Formula  Space group  System  Theory  S at carrier concentration 1e+18 cm⁻³ and T = 600 K [μV/K]  S at carrier concentration 1e+19 cm⁻³ and T = 600 K [μV/K]  S at carrier concentration 1e+20 cm⁻³ and T = 600 K [μV/K]  S at carrier concentration 1e+21 cm⁻³ and T = 600 K [μV/K]
CsPt₂Se₃  R3̄m  free holes  HSE06 + spin-orbit coupling  726  528  332  154